Computed values

pilsenite (Bi₄Te₃) in R3̄m, rhombohedral, conduction-band electrons
functional: r2SCAN + spin-orbit coupling
remark: The undoped crystal's own electrons and holes change the coefficient by 10 μV/K or more up to 10¹⁹ per cm³ at 300 K, up to 10²⁰ at 600 K and up to 10²⁰ at 900 K, and the second set's often at heavier doping and lower temperature too. Those values hang on the overlap, and on giving electrons and holes the same relaxation time. r2SCAN can close a real gap
largest ratio of power factor to scattering time at 600 K: 59 ×10¹⁰ W/(m K² s)
largest ratio of power factor to scattering time at 900 K: 76 ×10¹⁰ W/(m K² s)

AuCdCsS₂ in Cmme, orthorhombic, p-type transport
functional: r2SCAN + spin-orbit coupling
largest ratio of power factor to scattering time at 300 K: 14 ×10¹⁰ W/(m K² s)
largest ratio of power factor to scattering time at 600 K: 28 ×10¹⁰ W/(m K² s)
largest ratio of power factor to scattering time at 900 K: 38 ×10¹⁰ W/(m K² s)

O₄SrY₂ in Cmcm, orthorhombic, conduction-band electrons
functional: r2SCAN + spin-orbit coupling
largest ratio of power factor to scattering time at 300 K: 4.2 ×10¹⁰ W/(m K² s)
largest ratio of power factor to scattering time at 600 K: 11 ×10¹⁰ W/(m K² s)
largest ratio of power factor to scattering time at 900 K: 21 ×10¹⁰ W/(m K² s)

Cu₂HgS₄Sn in I4̄2m, tetragonal, conduction-band electrons
functional: HSE06 + spin-orbit coupling
largest ratio of power factor to scattering time at 300 K: 1.3 ×10¹⁰ W/(m K² s)
largest ratio of power factor to scattering time at 600 K: 3.6 ×10¹⁰ W/(m K² s)
largest ratio of power factor to scattering time at 900 K: 7.3 ×10¹⁰ W/(m K² s)

WSeS in P-6m2, holes
functional: HSE06 + spin-orbit coupling
largest ratio of power factor to scattering time at 300 K: 4.3 ×10¹⁰ W/(m K² s)
largest ratio of power factor to scattering time at 600 K: 10 ×10¹⁰ W/(m K² s)
largest ratio of power factor to scattering time at 900 K: 18 ×10¹⁰ W/(m K² s)

Ba₃N₂OZn in P4/mmm, tetragonal, p-type transport
functional: HSE06 + spin-orbit coupling
peak τ-scaled power factor σS²/τ at 300 K under the constraint abs(S) ≥ 100 μV K⁻¹: 19 ×10¹⁰ W/(m K² s)

BaSb₃ in C2/m, monoclinic, conduction-band electrons
functional: r2SCAN + spin-orbit coupling
remark: The undoped crystal's own electrons and holes change the coefficient by 10 μV/K or more up to 10²⁰ per cm³ at 300 K, up to 10²¹ at 600 K and up to 10²¹ at 900 K, and the second set's often at heavier doping and lower temperature too. Those values, of which some even have their sign reversed, hang on the overlap, and on giving electrons and holes the same relaxation time. r2SCAN can close a real gap. HSE06 gives these bands no gap
largest ratio of power factor to scattering time at 300 K: 4.1 ×10¹⁰ W/(m K² s)
largest ratio of power factor to scattering time at 600 K: 14 ×10¹⁰ W/(m K² s)
largest ratio of power factor to scattering time at 900 K: 23 ×10¹⁰ W/(m K² s)

Ba₄O₁₂Ta₂W in R3m, rhombohedral, conduction-band electrons
functional: r2SCAN + spin-orbit coupling
largest ratio of power factor to scattering time at 300 K: 4.8 ×10¹⁰ W/(m K² s)
largest ratio of power factor to scattering time at 600 K: 12 ×10¹⁰ W/(m K² s)
largest ratio of power factor to scattering time at 900 K: 20 ×10¹⁰ W/(m K² s)

BaSrCaSeO6 in F-43m, electrons
functional: HSE06 + spin-orbit coupling
peak τ-scaled power factor σS²/τ at 300 K under the constraint abs(S) ≥ 100 μV K⁻¹: 2.9 ×10¹⁰ W/(m K² s)
peak τ-scaled power factor σS²/τ at 600 K under the constraint abs(S) ≥ 100 μV K⁻¹: 8.0 ×10¹⁰ W/(m K² s)

HfMgPt₂Sb₂ in I4̄2d, tetragonal, p-type transport
functional: r2SCAN + spin-orbit coupling
remark: The undoped crystal's own electrons and holes change the coefficient by 10 μV/K or more up to 10¹⁹ per cm³ at 300 K, up to 10¹⁹ at 600 K and up to 10²⁰ at 900 K, and the second set's often at heavier doping and lower temperature too. Those values hang on the gap, and on giving electrons and holes the same relaxation time. HSE06 gives these bands a gap of 0.07 eV
largest ratio of power factor to scattering time at 300 K: 4.3 ×10¹⁰ W/(m K² s)
largest ratio of power factor to scattering time at 600 K: 16 ×10¹⁰ W/(m K² s)
largest ratio of power factor to scattering time at 900 K: 35 ×10¹⁰ W/(m K² s)

La₂MgO₁₂Sr₂Ti₃ in P1, triclinic, conduction-band electrons
functional: r2SCAN + spin-orbit coupling
largest ratio of power factor to scattering time at 300 K: 7.6 ×10¹⁰ W/(m K² s)
largest ratio of power factor to scattering time at 600 K: 15 ×10¹⁰ W/(m K² s)
largest ratio of power factor to scattering time at 900 K: 21 ×10¹⁰ W/(m K² s)

Ca₂ClO₄P in Pbcm, orthorhombic, p-type transport
functional: r2SCAN + spin-orbit coupling
largest ratio of power factor to scattering time at 300 K: 14 ×10¹⁰ W/(m K² s)
largest ratio of power factor to scattering time at 600 K: 25 ×10¹⁰ W/(m K² s)
largest ratio of power factor to scattering time at 900 K: 29 ×10¹⁰ W/(m K² s)

As₄GeSe₈ in F4̄3m, cubic, conduction-band electrons
functional: HSE06 + spin-orbit coupling
largest ratio of power factor to scattering time at 300 K: 7.8 ×10¹⁰ W/(m K² s)
largest ratio of power factor to scattering time at 600 K: 23 ×10¹⁰ W/(m K² s)
largest ratio of power factor to scattering time at 900 K: 38 ×10¹⁰ W/(m K² s)

Ag2In2GeSe6 in Cc, holes
functional: r2SCAN + spin-orbit coupling
remark: The undoped crystal's own electrons and holes change the coefficient by 10 μV/K or more up to 10¹⁹ per cm³ at 900 K, and the second set's often at heavier doping and lower temperature too. Those values, of which some even have their sign reversed, hang on the gap, and on giving electrons and holes the same relaxation time. r2SCAN usually makes a gap too narrow. HSE06 gives these bands a gap of 1.34 eV
peak τ-scaled power factor σS²/τ at 300 K under the constraint abs(S) ≥ 100 μV K⁻¹: 4.7 ×10¹⁰ W/(m K² s)

tugtupite (AlBeClNa₄O₁₂Si₄), p-type transport
functional: HSE06 + spin-orbit coupling
remark: The holes are so heavy that they may hop rather than move in bands, which the calculation assumes
largest ratio of power factor to scattering time at 300 K: 3.8 ×10¹⁰ W/(m K² s)
largest ratio of power factor to scattering time at 600 K: 2.7 ×10¹⁰ W/(m K² s)
largest ratio of power factor to scattering time at 900 K: 2.4 ×10¹⁰ W/(m K² s)

thortveitite-type Ge₂O₇Sc₂ in C2/m, monoclinic, p-type transport
functional: HSE06 + spin-orbit coupling
remark: The holes are so heavy that they may hop rather than move in bands, which the calculation assumes
largest ratio of power factor to scattering time at 300 K: 17 ×10¹⁰ W/(m K² s)
largest ratio of power factor to scattering time at 600 K: 20 ×10¹⁰ W/(m K² s)
largest ratio of power factor to scattering time at 900 K: 22 ×10¹⁰ W/(m K² s)

Cd₂GeP₄ in Pnma, orthorhombic, p-type transport
functional: HSE06 + spin-orbit coupling
largest ratio of power factor to scattering time at 300 K: 6.9 ×10¹⁰ W/(m K² s)
largest ratio of power factor to scattering time at 600 K: 20 ×10¹⁰ W/(m K² s)
largest ratio of power factor to scattering time at 900 K: 37 ×10¹⁰ W/(m K² s)

K2CuVS4 in Fddd, holes
functional: HSE06 + spin-orbit coupling
largest ratio of power factor to scattering time at 300 K: 16 ×10¹⁰ W/(m K² s)
largest ratio of power factor to scattering time at 600 K: 34 ×10¹⁰ W/(m K² s)
largest ratio of power factor to scattering time at 900 K: 47 ×10¹⁰ W/(m K² s)

AlPSeZn in R3m, rhombohedral, p-type transport
functional: HSE06 + spin-orbit coupling
peak τ-scaled power factor σS²/τ at 300 K under the constraint abs(S) ≥ 100 μV K⁻¹: 9.9 ×10¹⁰ W/(m K² s)

Ni2In-type F₂Sr, p-type transport
functional: HSE06 + spin-orbit coupling
largest ratio of power factor to scattering time at 300 K: 16 ×10¹⁰ W/(m K² s)
largest ratio of power factor to scattering time at 600 K: 36 ×10¹⁰ W/(m K² s)
largest ratio of power factor to scattering time at 900 K: 45 ×10¹⁰ W/(m K² s)

AgCd₂GaSe₄ in Pm, monoclinic, conduction-band electrons
functional: r2SCAN + spin-orbit coupling
remark: The undoped crystal's own electrons and holes change the coefficient by 10 μV/K or more up to 10²⁰ per cm³ at 300 K, up to 10²⁰ at 600 K and up to 10²⁰ at 900 K, and the second set's often at heavier doping and lower temperature too. Those values, of which some even have their sign reversed, hang on the gap, and on giving electrons and holes the same relaxation time. r2SCAN usually makes a gap too narrow. HSE06 gives these bands a gap of 0.02 eV
largest ratio of power factor to scattering time at 300 K: 4.6 ×10¹⁰ W/(m K² s)
largest ratio of power factor to scattering time at 600 K: 7.1 ×10¹⁰ W/(m K² s)
largest ratio of power factor to scattering time at 900 K: 12 ×10¹⁰ W/(m K² s)

As₄Ga₄SZn in R3m, rhombohedral, p-type transport
functional: r2SCAN + spin-orbit coupling
remark: The undoped crystal's own electrons and holes change the coefficient by 10 μV/K or more up to 10¹⁸ per cm³ at 900 K, and the second set's often at heavier doping and lower temperature too. Those values hang on the gap, and on giving electrons and holes the same relaxation time. r2SCAN usually makes a gap too narrow. HSE06 gives these bands a gap of 1.32 eV
peak τ-scaled power factor σS²/τ at 300 K under the constraint abs(S) ≥ 100 μV K⁻¹: 2.4 ×10¹⁰ W/(m K² s)
peak τ-scaled power factor σS²/τ at 600 K under the constraint abs(S) ≥ 100 μV K⁻¹: 9.3 ×10¹⁰ W/(m K² s)
peak τ-scaled power factor σS²/τ at 900 K under the constraint abs(S) ≥ 100 μV K⁻¹: 18 ×10¹⁰ W/(m K² s)

BaNbO₆SrY in P1̄, triclinic, p-type transport
functional: HSE06 + spin-orbit coupling
largest ratio of power factor to scattering time at 300 K: 24 ×10¹⁰ W/(m K² s)
largest ratio of power factor to scattering time at 600 K: 31 ×10¹⁰ W/(m K² s)
largest ratio of power factor to scattering time at 900 K: 34 ×10¹⁰ W/(m K² s)

Ag2HgGeTe3Se in Cm, electrons
functional: r2SCAN + spin-orbit coupling
remark: The undoped crystal's own electrons and holes change the coefficient by 10 μV/K or more up to 10¹⁸ per cm³ at 300 K, up to 10¹⁹ at 600 K and up to 10¹⁹ at 900 K, and the second set's often at heavier doping and lower temperature too. Those values hang on the gap, and on giving electrons and holes the same relaxation time. r2SCAN usually makes a gap too narrow. HSE06 gives these bands a gap of 0.38 eV
largest ratio of power factor to scattering time at 300 K: 4.9 ×10¹⁰ W/(m K² s)
largest ratio of power factor to scattering time at 600 K: 17 ×10¹⁰ W/(m K² s)
largest ratio of power factor to scattering time at 900 K: 31 ×10¹⁰ W/(m K² s)